PBEsol predicts that CsRbCuAuCl6 [I-4m2] has a unit cell volume (20 atoms) of 526.0 Å³.
HSE06+D3 predicts that Cd1 Cu2 S1 Se3 Si1 [Cm] has a unit cell volume of 333.6 Å³ and a number of atoms in the cell of 16.